| compound | space group | functional | magnetic moment per formula unit [μB] |
|---|---|---|---|
| manganese sesquioxide (Mn2O3) | R-3, #148 | r2SCAN+U+rVV10 | 0.00 |